ScHf5Pd16Si7 (space group Pmm2)
functional: r²SCAN
net moment: 0.0 μB/atom

MgCd₃Te₄ (space group I4̄2m, tetragonal)
functional: r2SCAN+rVV10
hole mass (in the ab plane): 0.67 m_e
hole mass (along c): 0.67 m_e